Calculated properties

Task: estimate the r2SCAN meta-GGA result for SrAg2AlSe4 (space group I222).
Answer: density of states within about 0.2 eV of the Fermi energy 0.321 states/eV per atom

Q: What does r2SCAN meta-GGA give for hexagonal HfB2 (11-20) (9.4 Å thick)?
A: The density of states within about 0.2 eV of the Fermi energy is 0.434 states/eV per atom.

Q: What does r²SCAN+SOC give for Mg3Ir2RhSn3 (space group P-62m)?
A: The density of states within about 0.2 eV of the Fermi energy is 0.437 states/eV per atom.

Q: What does DFT (PBEsol) give for HfTiPd4Al2 (space group P-6m2)?
A: The density of states within about 0.2 eV of the Fermi energy is 0.665 states/eV per atom, the Voigt–Reuss–Hill shear modulus is 49.63 GPa, the VRH Young's modulus is 135.4 GPa, the C11 is 253.3 GPa, the C12 is 132.2 GPa and the C13 is 112.6 GPa.

Q: What does DFT (PBEsol) give for Ag3BiSe4 (space group I-42m)?
A: The density of states within about 0.2 eV of the Fermi energy is 0.570 states/eV per atom and the E − E(Pc) is -23.64 meV atom⁻¹.

Q: What does HSE12 give for Ti2TaW6 (space group C2/m)?
A: The density of states within about 0.2 eV of the Fermi energy is 0.608 states/eV per atom.

Task: estimate the DFT-LDA result for NaMg5 (space group P6/mmm) (same cell size and shape as SrMg5).
Answer: density of states within about 0.2 eV of the Fermi energy 0.455 states/eV per atom

Q: What does WC give for Sn2C3Si3 (space group Amm2)?
A: The density of states within about 0.2 eV of the Fermi energy is 0.348 states/eV per atom.

Task: estimate the vdW-DF-cx result for GeSe (space group P63/mmc) (P = 1 GPa).
Answer: density of states within about 0.2 eV of the Fermi energy 0.130 states/eV per atom

Q: What does BEEF-vdW give for RhNiAgIn3 (space group Amm2) (under biaxial strain of +2% in the (001) plane, other dimensions fixed)?
A: The density of states within about 0.2 eV of the Fermi energy is 0.505 states/eV per atom and the average in-plane stress (tensile positive) is 3.617 GPa.

Task: estimate the r²SCAN+rVV10 result for CoGe2 (space group Pnnm) (same cell size and shape as IrGe2).
Answer: density of states within about 0.2 eV of the Fermi energy 0.368 states/eV per atom and largest local spin magnetic moment μ_spin 0.895 μ_B

Q: What does DFT-LDA give for an isolated sheet of TaPdTe5 (space group Cmcm) (2L)?
A: The density of states within about 0.2 eV of the Fermi energy is 0.306 states/eV per atom.

Task: estimate the r2SCAN meta-GGA result for Zr2O (space group P-3m1).
Answer: density of states within about 0.2 eV of the Fermi energy 0.280 states/eV per atom, ⟨vF⟩ 5.913 10⁵ m/s, Voigt–Reuss–Hill shear modulus 97.21 GPa, VRH Young's modulus 245.4 GPa, C11 311.1 GPa and C12 90.53 GPa

Q: What does r2SCAN meta-GGA give for NiAs-type SnCu (space group P63/mmc) ([0001], [11-20] shear strain component = +4.5%)?
A: The density of states within about 0.2 eV of the Fermi energy is 0.321 states/eV per atom, the ⟨vF⟩ is 11.65 10⁵ m/s, the energy relative to the unstrained structure is 6.205 meV atom⁻¹ and the shear component of the stress tensor is 2.423 GPa.

Q: What does HSE06 hybrid DFT give for Zr2CoNiSi2 (space group C2/m)?
A: The density of states within about 0.2 eV of the Fermi energy is 0.367 states/eV per atom, the Voigt–Reuss–Hill shear modulus is 115.5 GPa, the VRH Young's modulus is 286.2 GPa, the polycrystalline Poisson's ratio ν (Hill average) is 0.239, the longitudinal acoustic velocity (polycrystalline average) is 7.059 km s⁻¹ and the transverse acoustic velocity vT in polycrystalline form is 4.135 km s⁻¹.

Task: estimate the DFT-LDA result for delafossite PdCoO2 ([1-100], [0001] shear strain component = +3.6%).
Answer: density of states within about 0.2 eV of the Fermi energy 0.213 states/eV per atom and ⟨vF⟩ 4.147 10⁵ m/s

Q: What does PBEsol+SOC give for Mg2Co2Ga (space group Immm)?
A: The density of states within about 0.2 eV of the Fermi energy is 0.590 states/eV per atom, the largest local spin magnetic moment μ_spin is 0.622 μ_B and the maximum absolute site-resolved orbital moment m_orb is 0.044 μ_B.

Task: estimate the DFT-LDA result for CaRhCoP2 (space group I-4m2).
Answer: density of states within about 0.2 eV of the Fermi energy 0.699 states/eV per atom and largest local spin magnetic moment μ_spin 0.000 μ_B

Q: What does r2SCAN meta-GGA give for CaMg2Cu2 (010) (space group C2/m) (8.1 Å thick)?
A: The density of states within about 0.2 eV of the Fermi energy is 0.504 states/eV per atom.

Task: estimate the DFT (PBEsol) result for Fe4Al3 (space group I4/mmm) (uniaxial strain ∥ [001]: +4.5%).
Answer: density of states within about 0.2 eV of the Fermi energy 0.696 states/eV per atom, spin polarization near EF -8.68 %, largest local spin magnetic moment μ_spin 1.955 μ_B, energy relative to the unstrained structure 4.790 meV atom⁻¹ and σ (uniaxial, tension positive) 2.871 GPa

Task: estimate the OFR2 result for Mn4Co3Pt (space group P4/mmm).
Answer: density of states within about 0.2 eV of the Fermi energy 0.655 states/eV per atom, spin polarization near EF 91.37 % and largest local spin magnetic moment μ_spin 3.438 μ_B

Task: estimate the HSE03 result for B2 RhAl (space group Pm-3m).
Answer: density of states within about 0.2 eV of the Fermi energy 0.193 states/eV per atom and ⟨vF⟩ 7.412 10⁵ m/s

Task: estimate the r2SCAN meta-GGA result for HfVSi (space group P4/nmm).
Answer: density of states within about 0.2 eV of the Fermi energy 0.405 states/eV per atom, Voigt–Reuss–Hill shear modulus 78.79 GPa, VRH Young's modulus 205.4 GPa, C11 221.4 GPa, C12 194.3 GPa and C13 94.56 GPa

Q: What does BEEF-vdW give for SrCuZnGe2 (space group I-4m2)?
A: The density of states within about 0.2 eV of the Fermi energy is 0.244 states/eV per atom.